First-principles data

* carobbiite (potassium fluoride): PBEsol highest phonon frequency as q → 0 including the nonanalytic term 314 cm^-1, longitudinal-optical (LO) phonon frequency at the Brillouin zone center 314 cm^-1 [observed: zone-centre LO phonon 326 cm⁻¹ (cubic)]